Compound & Symmetry & Theory & Energy separation to the next valence band of the same spin [eV] \\
\hline
AgCrSnCl$_{6}$ & P312 & r2SCAN+U+rVV10 & 0.03 \\
FeIn$_{3}$Ti$_{2}$O$_{10}$ & P2$_{1}$ & r2SCAN+U & 0.00 \\
PuCa$_3$N$_4$ & P2/c & DFT (r2SCAN) & 0.04 \\
Cs2GaTiBr6 & Immm & r2SCAN+U+rVV10 & 0.01 \\
Na$_{2}$LiNpS$_{4}$ & P2/m & DFT (r2SCAN) & 0.34 \\
PbNpIrO$_{6}$ & P-31c & DFT (r2SCAN) & 0.00 \\
NaOs$_{2}$Br$_{8}$ & P-1 & r2SCAN+rVV10 & 0.12 \\
CsCuFe$_{2}$Br$_{8}$ & C2/m & r2SCAN+U+rVV10 & 0.02 \\
GdPoCl & P4/nmm & r2SCAN+rVV10 & 0.00 \\
TlMnPaO6 & P312 & DFT (r2SCAN) & 0.04 \\
Na4FeIn3O8 & R-3m & r2SCAN+U & 0.06 \\
Ba$_{2}$CoGe$_{2}$O$_{7}$ & P-42$_{1}$m & r2SCAN+U & 0.38 \\
LaCr$_{2}$CmO$_{6}$ & Pmc2$_{1}$ & r2SCAN+U & 0.00 \\
CsPbPdF6 & Imma & DFT (r2SCAN) & 0.00 \\
PuHO & P4/nmm & DFT (r2SCAN) & 0.02 \\
SrLaCu$_{2}$AmO$_{6}$ & I4mm & DFT (r2SCAN) & 0.06 \\